| Compound | Symmetry | Case | Method | Result |
|---|---|---|---|---|
| Cu2PO4 | P-1 | at 300 K | r2SCAN | frequency below which heat is carried in 100 nm grains (90%) 259 cm-1 |
| Gd2SnI2 | P-3m1 | at 600 K | r2SCAN+rVV10 | frequency below which heat is carried in 100 nm grains (50%) 42 cm-1; frequency below which heat is carried in 100 nm grains (90%) 104 cm-1 |